First-principles data

r2SCAN predicts that Ti2Pd2Cu2InGa [P-4m2] has a N(EF) of 0.47 per eV per atom.
r2SCAN gives FeGeAsO [Pmc2_1] a N(EF) of 0.041 per eV per atom.
r2SCAN predicts that SrCoGa2 [Cmcm] has a N(EF) of 0.52 per eV per atom.
r2SCAN predicts that PrRu2Al10 [Cmcm] has a N(EF) of 0.22 per eV per atom.
r2SCAN predicts that HfTi6In5 [Immm] has a N(EF) of 0.66 per eV per atom.
r2SCAN predicts that Y3Mg2Pd3In [Amm2] has a N(EF) of 0.67 per eV per atom.
r2SCAN predicts that Hf3Fe2Ga6 [Pmmn] has a N(EF) of 0.35 per eV per atom.
r2SCAN gives MgNiAl3 [Pnma] a N(EF) of 0.28 per eV per atom.
r2SCAN gives Co7Ni [Fm-3m] a N(EF) of 0.77 per eV per atom.
r2SCAN predicts that MnCu4Zn3 [R-3m] has a N(EF) of 0.34 per eV per atom.
r2SCAN predicts that Sr2AmRuO6 [P2_1/c] has a N(EF) of 0.093 per eV per atom.
r2SCAN predicts that SrPd3O4 [Pm-3n] has a N(EF) of 0.14 per eV per atom.
r2SCAN gives La4Rh2Ir [Fdd2] a N(EF) of 0.62 per eV per atom.
r2SCAN+rVV10 gives Rb2Tl2Cl5 [Ima2] a N(EF) of 0.11 per eV per atom.
r2SCAN gives Sc6Cu5Zn [Cmmm] a N(EF) of 0.61 per eV per atom.
r2SCAN gives Ba2Pd8As [Amm2] a N(EF) of 0.46 per eV per atom.
r2SCAN+rVV10 gives Sr3Ir [Cmcm] a N(EF) of 0.58 per eV per atom.
r2SCAN gives YZrTi [Pmmn] a N(EF) of 0.34 per eV per atom.
r2SCAN predicts that Mg3Ag3Al2 [Immm] has a N(EF) of 0.27 per eV per atom.
r2SCAN gives Ca3Cu4Sn7 [C2/m] a N(EF) of 0.28 per eV per atom.
r2SCAN predicts that V4WRu3 [Pmmm] has a N(EF) of 0.92 per eV per atom.
r2SCAN gives Sc4GeSiN2 [P-6m2] a N(EF) of 0.26 per eV per atom.
r2SCAN predicts that Hf3Zr2In3 [Pmmm] has a N(EF) of 0.81 per eV per atom.
r2SCAN gives Sc2FeGe2 [Pbam] a N(EF) of 0.45 per eV per atom.
r2SCAN predicts that Mg2PdAl3 [R-3m] has a N(EF) of 0.34 per eV per atom.
r2SCAN+rVV10 gives Y4AsPTe2 [P2/m] a N(EF) of 0.38 per eV per atom.
r2SCAN+rVV10 predicts that Tl3PaPu2Se6 [C2/m] has a N(EF) of 0.69 per eV per atom.
r2SCAN gives Mo8P5 [Pm] a N(EF) of 0.54 per eV per atom.
r2SCAN+U gives K2LiNiCl6 [R-3m] a N(EF) of 0.26 per eV per atom.
r2SCAN predicts that Lu2CoAl3 [P63/mmc] has a N(EF) of 0.42 per eV per atom.
r2SCAN gives Gd2Ni3Si5 [Ibam] a N(EF) of 0.25 per eV per atom.
r2SCAN+rVV10 gives La5BiTe4 [I4/mmm] a N(EF) of 0.61 per eV per atom.